First-principles data

formula	symmetry	system	theory	electronic density of states near the Fermi level (within about 0.2 eV) [states/eV per atom]
MgPd2Ag6	C2/m	(001) surface, 12.0 Å film	DFT-r2SCAN	0.285
Ti4CdC2As	P-6m2, No. 187	at the lattice parameters of Hf4CdC2As	DFT-PBEsol	0.826